[HSE06] MnPO3F·2H2O (space group P-1, #2): ε∞ = 2.46, refractive index = 1.57, birefringence Δn = 0.062, R (below Eg) = 0.049, electronic part of the polarisability (αel) = 8.65 Å³ per formula unit
[r²SCAN] C4 Hf6 Zn1 (space group Cmcm, #63): DOS at the Fermi level = 0.29 per eV per atom
[r²SCAN] Nb2O2(SO4)3 (space group Pna21): effective electron mass in the a direction = 2.5 m_0, electron mass parallel to the b-axis = 11 m_0
[r2SCAN+rVV10] N1 O4 Y1 (space group Aem2, #39): average QTAIM atomic volume of Y = 12.6 Å^3, average QTAIM atomic volume of N = 5.5 Å^3, average QTAIM atomic volume of O = 13.4 Å^3